{"compound": "orthorhombic Nb₃W₂Mo", "space_group": "Cmmm, no. 65", "method": "r²SCAN", "(ρλ)_max (worst transport axis) [×10⁻¹⁶ Ω m²]": 8.10}
{"compound": "Rb2RhBr2Cl4", "space_group": "I4/mmm", "method": "r²SCAN+rVV10", "(ρλ)_max (worst transport axis) [×10⁻¹⁶ Ω m²]": 65.6, "charge-current spin polarization P_j [%]": -100}
{"compound": "tetragonal Hf₃In", "space_group": "I4/mmm, no. 139", "method": "r²SCAN", "(ρλ)_max (worst transport axis) [×10⁻¹⁶ Ω m²]": 33.0}
{"compound": "tetragonal Ti₃Mn₂Pd", "space_group": "P4/mmm, no. 123", "method": "r²SCAN", "(ρλ)_max (worst transport axis) [×10⁻¹⁶ Ω m²]": 32.3}